First-principles data

W2PtAl3 (space group R-3m); GGA-PBEsol; unit cell volume (hexagonal axes): 261.4 Å³; number of formula units Z: 3
wurtzite InAs; r2SCAN+rVV10; unit cell volume: 112.5 Å³; number of formula units Z: 2; volume per atom: 28.12 Å³
CaAgBi (space group P63mc); r2SCAN+rVV10; unit cell volume: 156.5 Å³; number of formula units Z: 2
Zr6AlGe (space group C2/m); r²SCAN; unit cell volume: 3386 Å³; number of atoms in the cell: 160; volume per atom: 21.16 Å³
WTi3Te8 (space group Imm2); rev-vdW-DF2; unit cell volume: 640.7 Å³; number of atoms in the cell: 24; volume per atom: 26.70 Å³
corundum-type Ti2O3 (space group R-3c); BEEF-vdW; unit cell volume (hexagonal axes): 318.3 Å³; number of formula units Z: 6; volume per atom: 10.61 Å³
TaAl2 (space group Cmmm); GGA-PBEsol; unit cell volume: 190.5 Å³; number of formula units Z: 4
PdAu3In2 (space group C2/m); r²SCAN; unit cell volume (24 atoms): 452.4 Å³
Cu3PS4 (space group Pmn21); HSE06+D3; unit cell volume: 268.2 Å³; number of atoms in the cell: 16
cubic Laves phase CeAl2; optB86b-vdW; unit cell volume (Z = 8): 497.8 Å³; volume per atom: 20.74 Å³
Cu2InBSe4 (space group Ama2); GGA-PBEsol; unit cell volume: 646.9 Å³; number of formula units Z: 4
rock-salt GaAs; GFN1-xTB (tight binding); unit cell volume (Z = 4): 157.3 Å³
Ag2Al (space group P2/m); r²SCAN; unit cell volume (6 atoms): 98.72 Å³
SrIn4Bi2 (space group C2/m); r²SCAN; unit cell volume (14 atoms): 421.6 Å³
AgAlSe2 (space group P3m1); r2SCAN+rVV10; unit cell volume (4 atoms): 84.48 Å³; volume per atom: 21.12 Å³
Pd2Ga3 (space group C2/m); GGA-PBEsol; unit cell volume (Z = 2): 160.9 Å³